DFT results

compound	space group	theory	result
tetragonal Cr$_5$PtNi$_4$	P4/mmm	PBEsol	unit cell volume 112.9 Å³; number of formula units Z 1; volume per atom 11.29 Å³
tetragonal Ca$_2$HfPt$_4$Si$_3$	P-4m2	r2SCAN	volume of the conventional unit cell (Z = 1) 184.1 Å³
monoclinic ordered PdGe$_{0.125}$Si$_{0.875}$	Pm	PET-MAD-S 1.6 (machine-learned potential)	cell volume V (16 atoms) 238.7 Å³; volume per atom 14.92 Å³
trigonal Sr$_3$ZrTi$_2$O$_9$	P-3m1	SevenNet-l3i5 (machine-learned potential)	unit-cell volume 196.1 Å³; number of atoms in the cell 15; volume per atom 13.07 Å³
monoclinic ScSbSe$_3$	P2$_1$/m	rVV10	unit cell volume (10 atoms) 271.4 Å³
monoclinic K$_2$Tl$_3$InI$_6$	C2	HSE06	unit cell volume 1079 Å³; number of atoms in the cell 24
tetragonal TaNi$_2$Al$_3$	P4/mmm	PBEsol	conventional cell volume 79.33 Å³; number of atoms in the cell 6
KRhTe2	P-3m1	HSE06	conventional cell volume (Z = 1) 112.1 Å³
Ba3Sn2PbO9	P-3m1	r²SCAN+rVV10	volume of the conventional unit cell 217.3 Å³; number of formula units Z 1
orthorhombic CoAg$_2$NiAl$_4$	Pmmm	MACE-MPA-0 (machine-learned potential)	unit cell volume 111.6 Å³; number of formula units Z 1
SiGe	Pmma	GFN1-xTB (tight binding)	unit cell volume 92.42 Å³; number of formula units Z 2
orthorhombic ZnSbI	Cmcm	PET-OMat-S+D3(BJ) (machine-learned potential)	cell volume V 399.3 Å³; number of atoms in the cell 12